[r2SCAN and HSE06] CuMg2TeO6 [P1] (remark: signs depend on the cell's orientation): piezoelectric strain coefficient (d21) = 2.3 pC/N, piezoelectric strain coefficient (d22) = -4.6 pC/N, piezoelectric strain coefficient (d23) = -1.6 pC/N, piezoelectric strain coefficient (d24) = 11.3 pC/N, piezoelectric strain coefficient (d25) = -2.8 pC/N, piezoelectric strain coefficient (d26) = 0.7 pC/N
[DFT (r2SCAN)] Cu7GaAl4 [C2/m]: shear modulus = 51 GPa, Young's modulus = 134 GPa